According to PET-MAD corrected by r2SCAN, by classical dynamics, CuThNS (R-3m) (element: Cu, temperature: 600, vacancies: 4) has a log10 of Cu's tracer diffusion coefficient (or its upper limit) at 600 K with 4% of its sites empty, in dynamics under a potential corrected by DFT of -6.47 cm²/s, a log10 of Cu's ionic conductivity (or its upper limit) at 600 K with 4% of its sites empty, in dynamics under a potential corrected by DFT of -1.43 S/cm and an activation energy of Cu's diffusion with 4% of its sites empty, in dynamics under a potential corrected by DFT of 0.33 eV.